[r2SCAN] half-Heusler PtTiGe (space group F-43m), (001) plane strained biaxially by +1.6%, remaining dimensions unchanged: lowest optical phonon at the zone centre (negative if imaginary) = 184.2 cm⁻¹